Computed values

Sr3As2 (space group Pnma, No. 62); r2SCAN+rVV10 and r2SCAN; mean LO phonon frequency ωLO: 21 meV
VAlO4 (space group I-4, No. 82); r²SCAN; mean LO phonon frequency ωLO: 87 meV
LiB13C2 (space group Imma, No. 74); r²SCAN; mean LO phonon frequency ωLO: 28 meV
Tl2S5 (space group P212121, No. 19); r2SCAN+rVV10 and r2SCAN; mean LO phonon frequency ωLO: 14 meV
Y2WO6 (space group P212121); r²SCAN; mean LO phonon frequency ωLO: 60 meV
Hg2P3Cl (space group C2/c, No. 15); r²SCAN; mean LO phonon frequency ωLO: 16 meV